Calculated properties

Ti3V3Ir2 (R32, No. 155)
functional: MACE-MPA-0 (machine-learned potential)
volume of the unit cell (hexagonal axes, 24 atoms): 342.7 Å³

Hf2NbTl (Cmcm)
functional: PBEsol
conventional cell volume (16 atoms): 323.8 Å³
volume per atom: 20.24 Å³

CsAcBe4N4 (P4/nbm, No. 125)
functional: r2SCAN+rVV10
cell volume V: 283.8 Å³
number of formula units Z: 2

Co2In3 (P-3m1, No. 164)
functional: PBEsol
unit cell volume (Z = 1): 85.51 Å³

AlB2-type ScB2
functional: r2SCAN
unit cell volume: 30.15 Å³
number of atoms in the cell: 3

AgHg2AlS4 (I-42m, No. 121)
functional: HSE06
unit cell volume (Z = 2): 377.8 Å³

Sr3AgHBrF3 (Imm2)
functional: HSEsol
cell volume: 364.7 Å³
number of formula units Z: 2

Ca2YCuS4 (Pnma, No. 62)
functional: r2SCAN
cell volume V: 719.7 Å³
number of formula units Z: 4
volume per atom: 22.49 Å³

Rb3TaTe5 (P63/m)
functional: r2SCAN+rVV10
cell volume (18 atoms): 647.8 Å³

Pb3Pt2S4Se (Cm, No. 8)
functional: PBE
volume of the conventional unit cell (20 atoms): 460.4 Å³

Sr3O2(SO4) (P-1, No. 2)
functional: r2SCAN
cell volume V: 1270 Å³
number of formula units Z: 8

MgLaPd2Al (I-4m2, No. 119)
functional: TM
volume of the conventional unit cell (10 atoms): 202.1 Å³

BSb (P-6m2, No. 187)
functional: LDA
unit cell volume (4 atoms): 87.22 Å³

Ga7P2Bi4Sb (R3m, No. 160)
functional: PET-MAD-S 1.6 (machine-learned potential)
conventional cell volume (hexagonal axes, 42 atoms): 1179 Å³

HgCoS2 (R-3m)
functional: PBEsol
cell volume (hexagonal axes): 212.8 Å³
number of formula units Z: 3
volume per atom: 17.73 Å³

La2RhO2 (I4/mmm, No. 139)
functional: r2SCAN
volume of the unit cell (Z = 2): 203.2 Å³